DFT results

| Crystal | Symmetry | Case | Functional | Result |
|---|---|---|---|---|
| CClN | Pmmn | 6 GPa | r2SCAN+D3(BJ) | lowest optical phonon at the zone centre (negative if imaginary) 105.4 cm⁻¹ |
| Na3Ti14N18 | P-31m | - | r²SCAN | density 4.51 g/cm³; energy above competing phases 41 meV/atom; states at Fermi level 0.27 per eV per atom |